We ran hybrid DFT (HSE06) on orthorhombic Ca2RuO4 [Pbca] and found that its mean altermagnetic spin-splitting energy calculated with the HSE06 hybrid functional is 0.000 eV.
We ran a test of r²SCAN+U's magnetic order (no splitting calculated) on orthorhombic Rb2CrCl4 [Cmce] and found that its mean altermagnetic spin-splitting energy calculated with the HSE06 hybrid functional is 0.000 eV.
We ran a study of an altermagnet's splitting in HSE06 (with r²SCAN+U's k-mesh correction) on Mn2SiO4 [Fddd] (remark: from a coarse k-mesh) and found that its mean altermagnetic spin-splitting energy calculated with the HSE06 hybrid functional is 0.161 eV.
We ran a study of an altermagnet's splitting in HSE06 (with r²SCAN+U+rVV10's k-mesh correction) on MoBr2Cl [Fddd] and found that its mean altermagnetic spin-splitting energy calculated with the HSE06 hybrid functional is 0.032 eV.
We ran hybrid DFT (HSE06) on Fe4O5 [Cmcm] and found that its mean altermagnetic spin-splitting energy calculated with the HSE06 hybrid functional is 0.000 eV.
When monoclinic CuMn2Ge2O6(OH)4 [P21/c] is calculated with a study of an altermagnet's splitting in HSE06 (with r²SCAN's k-mesh correction) (remark: from a coarse k-mesh), the mean altermagnetic spin-splitting energy calculated with the HSE06 hybrid functional is 0.093 eV.
We ran a study of an altermagnet's splitting in HSE06 (with r²SCAN+rVV10's k-mesh correction) on Mn2OSe [P-4m2] and found that its mean altermagnetic spin-splitting energy calculated with the HSE06 hybrid functional is 0.602 eV.
We ran a test of r²SCAN+U's magnetic order (no splitting calculated) on monoclinic LiCr2O4 [C2/c] and found that its mean altermagnetic spin-splitting energy calculated with the HSE06 hybrid functional is 0.000 eV.
We ran a test of r²SCAN's magnetic order (no splitting calculated) on Gd5Ru2O12 [C2/m] and found that its mean altermagnetic spin-splitting energy calculated with the HSE06 hybrid functional is 0.000 eV.
We ran a test of r²SCAN's magnetic order (no splitting calculated) on LiNbO3-type LiReO3 and found that its mean altermagnetic spin-splitting energy calculated with the HSE06 hybrid functional is 0.000 eV.
We ran a test of r²SCAN+U+rVV10's magnetic order (no splitting calculated) on TiCl3 [C2/c] and found that its mean altermagnetic spin-splitting energy calculated with the HSE06 hybrid functional is 0.000 eV.
When monoclinic Cr2F5 [C2/c] is calculated with a test of r²SCAN+U's magnetic order (no splitting calculated), the mean altermagnetic spin-splitting energy calculated with the HSE06 hybrid functional is 0.000 eV.
When AgVCl4 [Imma] is calculated with a study of an altermagnet's splitting in HSE06 (with r²SCAN+rVV10's k-mesh correction) (remark: from a coarse k-mesh), the mean altermagnetic spin-splitting energy calculated with the HSE06 hybrid functional is 0.032 eV.
When tetragonal LiNiPdF6 [P42nm] is calculated with a test of r²SCAN's magnetic order (no splitting calculated), the mean altermagnetic spin-splitting energy calculated with the HSE06 hybrid functional is 0.000 eV.
We ran a test of r²SCAN's magnetic order (no splitting calculated) on orthorhombic K3Cu2O4 [Cmcm] and found that its mean altermagnetic spin-splitting energy calculated with the HSE06 hybrid functional is 0.000 eV.
When tetragonal FeCrO4 [I41md] is calculated with a test of r²SCAN+U's magnetic order (no splitting calculated), the mean altermagnetic spin-splitting energy calculated with the HSE06 hybrid functional is 0.000 eV.
We ran a test of r²SCAN+U+rVV10's magnetic order (no splitting calculated) on orthorhombic VReBr6 [Pnnm] and found that its mean altermagnetic spin-splitting energy calculated with the HSE06 hybrid functional is 0.000 eV.
When cubic MoF3 [Pm-3m] is calculated with a test of r²SCAN+U's magnetic order (no splitting calculated), the mean altermagnetic spin-splitting energy calculated with the HSE06 hybrid functional is 0.000 eV.
When orthorhombic MnHF [Pmn21] is calculated with a study of an altermagnet's splitting in HSE06 (with r²SCAN's k-mesh correction), the mean altermagnetic spin-splitting energy calculated with the HSE06 hybrid functional is 0.141 eV.
When hexagonal KMn2H5 [P-62m] is calculated with hybrid DFT (HSE06), the mean altermagnetic spin-splitting energy calculated with the HSE06 hybrid functional is 0.000 eV.
We ran a study of an altermagnet's splitting in HSE06 (with r²SCAN's k-mesh correction) on tetragonal La2Cr2O3Se2 [I4/mmm] (remark: from a coarse k-mesh) and found that its mean altermagnetic spin-splitting energy calculated with the HSE06 hybrid functional is 0.147 eV.
When rutile-type PdF2 is calculated with a study of an altermagnet's splitting in HSE06 (with r²SCAN's k-mesh correction) (remark: from a coarse k-mesh), the mean altermagnetic spin-splitting energy calculated with the HSE06 hybrid functional is 0.075 eV.
When monoclinic Co2(TeO3)Cl2 [P21/m] is calculated with a test of r²SCAN+U+rVV10's magnetic order (no splitting calculated), the mean altermagnetic spin-splitting energy calculated with the HSE06 hybrid functional is 0.000 eV.
When orthorhombic NiMnCl4 [P21212] is calculated with a study of an altermagnet's splitting in HSE06 (with r²SCAN+U+rVV10's k-mesh correction) (remark: from a coarse k-mesh), the mean altermagnetic spin-splitting energy calculated with the HSE06 hybrid functional is 0.068 eV.